First-principles data

r2SCAN shifted to the HSE06 gap gives monoclinic Li2PuSe3 (C2/m, #12) a calculated offset of the absorption onset above the band gap of 0.20 eV, a direct absorption onset at α = 10 μm⁻¹ of 1.63 eV, an absorption coefficient at 589 nm from direct transitions of 19 per μm and a η_max of an ideal 0.5 μm thick solar cell (direct transitions only) of 27.6 %.